DFT results

RbAgHgTe2 (space group C2/m) by PET-OMAD-S (machine-learned potential) -> conventional cell volume 679.3 Å³, number of atoms in the cell 20
TiNbCu4Al2 (space group Pmm2) by PBEsol -> conventional cell volume (8 atoms) 109.8 Å³
FePdF4 (space group Cmmm) by r²SCAN+U -> conventional cell volume 157.6 Å³, number of formula units Z 2
Cd2Hg2SSe2Te (space group C2) by PET-OMat-S (machine-learned potential) -> conventional cell volume 493.1 Å³, number of formula units Z 2, volume per atom 30.82 Å³